First-principles data

Task: estimate the r²SCAN result for gamma-copper monoiodide.
Answer: electronic permittivity by r2SCAN 5.60
As measured, CuI (F-43m) has an electronic permittivity of 5.5 (zincblende).

Task: estimate the r2SCAN+U linear response, Monte Carlo result for Al1 Li2 Mo1 O4 in P2/c, No. 13 (transition: Néel).
Answer: Néel temperature by linear response 608 K